Calculated properties

* (HXe)(BO) (space group R3m): r2SCAN+rVV10 volume of the conventional unit cell (hexagonal axes) 289.4 Å³, number of atoms in the cell 12
* Sm2Te (space group R-3m): HSE06 volume of the conventional unit cell (hexagonal axes, Z = 3) 303.8 Å³, volume per atom 33.75 Å³